LDA gives B2 PdIn a unit cell volume (Z = 1) of 33.10 Å³ and a volume per atom of 16.55 Å³. MACE-MPA-0 (machine-learned potential) predicts that CrRh2 (Pnma, orthorhombic) has a volume of the conventional unit cell of 160.6 Å³ and a number of formula units Z of 4. r²SCAN predicts that Na2Zn2TeO6 (C2/m, monoclinic) has a volume of the conventional unit cell of 264.0 Å³ and a number of atoms in the cell of 22. r²SCAN predicts that AgZnAl (P2_1/m, monoclinic) has a unit cell volume (Z = 2) of 94.08 Å³.